First-principles data

With HSE, we obtain for a cobalt atom occupying a platinum lattice site (site 2 of 4) in monoclinic Ni3Pt4Si8Ti [Pm, #6] (1 in 8) a DOS near E_F (about ±0.4 eV) of 0.281 states/eV per atom.
Calculations on a lead atom occupying a magnesium lattice site in tetragonal MgPd2Y [P4/mmm, #123] (1 in 8) with GGA-PBEsol yield a DOS near E_F (about ±0.4 eV) of 0.437 states/eV per atom.
Calculations on Sr3CaAl8 [Cm] with rev-vdW-DF2 yield a DOS near E_F (about ±0.4 eV) of 0.494 states/eV per atom.
Calculations on Ag2CdSe4 [I41/a] with DFT-LDA yield a DOS near E_F (about ±0.4 eV) of 0.376 states/eV per atom.
With HSE, we obtain for monoclinic La5P6Sc [C2/m, #12] a DOS near E_F (about ±0.4 eV) of 0.060 states/eV per atom.
Calculations on a neutral Cr vacancy in CrPt2Al [P4/mmm] (32-atom cell) with r2SCAN+rVV10 yield a DOS near E_F (about ±0.4 eV) of 0.465 states/eV per atom, a spin polarization near the Fermi level of 38.47 %, a total spin moment m_s of the cell of 27.1 Bohr magnetons and a largest single-site spin moment (m_max) of 3.489 Bohr magnetons.
With GGA-PBEsol, we obtain for a neutral C vacancy in Mn4AlSnC2 [P-6m2] (32-atom cell) (remark: not the ground state) a DOS near E_F (about ±0.4 eV) of 0.760 states/eV per atom, a spin polarization near the Fermi level of -5.94 %, a total spin moment m_s of the cell of 29.83 Bohr magnetons and a largest single-site spin moment (m_max) of 2.140 Bohr magnetons.
With GGA-PBEsol, we obtain for a neutral vacant zinc site (next to 5 Cu and 3 Ni) in trigonal Cu2NiZn3 [P-3m1, #164] (36-atom cell) a DOS near E_F (about ±0.4 eV) of 0.372 states/eV per atom.
Calculations on Cu substituting for Ni (5-fold site) in Y2CoNi3As4 [C222] (1 in 9) with HSE yield a DOS near E_F (about ±0.4 eV) of 0.254 states/eV per atom, a spin polarization near the Fermi level of 11.65 %, a total spin moment m_s of the cell of 5.044 Bohr magnetons and a largest single-site spin moment (m_max) of 1.795 Bohr magnetons.
Calculations on P substituting for S in Y6ZnTe3S2 [C2/m] (1 in 6) with HSE yield a DOS near E_F (about ±0.4 eV) of 0.318 states/eV per atom.
Calculations on a phosphorus atom occupying a nitrogen lattice site (site 2 of 2) in γ-N3Nb4 (1 in 15) with HSE yield a DOS near E_F (about ±0.4 eV) of 0.346 states/eV per atom.
With HSE06+D3(BJ), we obtain for orthorhombic ScSe5 [Cmcm, #63] a DOS near E_F (about ±0.4 eV) of 0.221 states/eV per atom.